When Sc5MgSn3 in P63/mcm is calculated with DFT-r2SCAN, the energy of formation is -0.61 eV per atom.